r2SCAN+rVV10 gives the YB6(111)/Ag(111) interface a reversible work per unit area to separate the interface into two free surfaces of 1.37 J/m2, a metal–substrate work of adhesion W_a (not exceeding 2σ_metal) of 1.37 J/m2, a θ_c of 84 deg and an interfacial spacing d of 2.09 Å.

r2SCAN+rVV10 gives the rutile-structured GeO2(110)/Ni(001) interface (remark: this method failed a lab check: a work of adhesion's change between two substrates) a reversible work per unit area to separate the interface into two free surfaces of 1.89 J/m2, a metal–substrate work of adhesion W_a (not exceeding 2σ_metal) of 1.89 J/m2 and a θ_c of 111 deg.

r2SCAN+rVV10 gives C6H9GdO9 (space group P21) a compression modulus of 24 GPa.

HSE06 with spin–orbit coupling predicts that electrons in the conduction band of CaHgO2 (space group #166) has a maximum power factor divided by relaxation time at 300 K of 20 ×10¹⁰ W/(m K² s), a maximum power factor divided by relaxation time at 600 K of 48 ×10¹⁰ W/(m K² s) and a maximum power factor divided by relaxation time at 900 K of 76 ×10¹⁰ W/(m K² s).

DFT-r2SCAN predicts that La6YAl2 (space group C2/m) has a ρλ product along the least favorable axis of 76.7 ×10⁻¹⁶ Ω m².

DFT-r2SCAN gives Sr2Pt4GeAs3 (space group P-4m2) a 5d-projected electron count per Pt site in the occupied bands of 9.0, an occupied Pt 5d band center relative to the Fermi level of -3.67 eV, a 4s-projected electron count per Ge site in the occupied bands of 1.6, an occupied Ge 4s band center relative to the Fermi level of -8.79 eV, a 4p-projected electron count per Ge site in the occupied bands of 2.9 and an occupied Ge 4p band center relative to the Fermi level of -3.62 eV.

r2SCAN+rVV10 gives Sn3BrCl5 (space group C2/m) a calculated lowest direct bandgap of 2.55 eV and a bandgap calculated with spin–orbit coupling (SOC) of 2.26 eV.

DFT-r2SCAN gives a dilute solid solution of gold in Ni4Ge3Si (space group #11) (remark: it replaces Ni) a ΔH_soln (at solute saturation) of 0.88 eV and a solute misfit volume of 9.5 Å³ per solute atom.

r2SCAN with spin–orbit coupling predicts that electrons in zinc-blende CdS (space group F-43m) has a maximum power factor divided by relaxation time at 300 K of 1.6 ×10¹⁰ W/(m K² s), a maximum power factor divided by relaxation time at 600 K of 4.3 ×10¹⁰ W/(m K² s) and a maximum power factor divided by relaxation time at 900 K of 7.8 ×10¹⁰ W/(m K² s).

r2SCAN with spin–orbit coupling gives AgIn3P2Te2 (space group #115) (remark: The undoped crystal's own electrons and holes change the coefficient by 10 μV/K or more up to 10¹⁹ per cm³ at 600 K and up to 10²⁰ at 900 K, and the second set's often at heavier doping and lower temperature too. Those values, of which some even have their sign reversed, hang on the gap, and on giving electrons and holes the same relaxation time. r2SCAN usually makes a gap too narrow. HSE06 gives these bands a gap of 0.60 eV) an intrinsic conductivity per unit relaxation time (σ/τ) at T = 300 K of 0.0072 ×10¹⁸ per Ω m s, an intrinsic conductivity per unit relaxation time (σ/τ) at T = 600 K of 0.27 ×10¹⁸ per Ω m s and an intrinsic conductivity per unit relaxation time (σ/τ) at T = 900 K of 1.1 ×10¹⁸ per Ω m s.

DFT-r2SCAN predicts that Sr2Hf7O16 (space group #148) has a formation energy of -3.74 eV atom⁻¹.

DFT-r2SCAN predicts that Nb5Mn4Fe (space group #123) has a V/N of 14.3 Å³/atom.